Computed values

crystal, symmetry, theory, result
CoAlSi, No. 216, r²SCAN, unit cell volume (Z = 4) 162.2 Å³
Ag2AuVSe4, No. 111, SevenNet-l3i5 (machine-learned potential), unit cell volume (Z = 1) 247.2 Å³
diyttrium carbide electride, No. 166, revPBE, unit cell volume (hexagonal axes) 211.6 Å³; number of atoms in the cell 9
CsPCl4, C2/m, r2SCAN+rVV10, unit cell volume (24 atoms) 795.8 Å³